Simulation summary

## orthorhombic Sc3Sb2Se (Immm)
SG4 results
volume: 23 Å³/atom

## hexagonal ScSe (P6_3/mmc)
r2SCAN meta-GGA results
a-axis length: 3.819 angstrom
c: 12.91 angstrom